Computed values

[r²SCAN] hexagonal AuRbPo in P63/mmc, species: Po, start: crystal (remark: the crystal is unstable): mean energy to give off all its Po as a solid = 1.29 eV per atom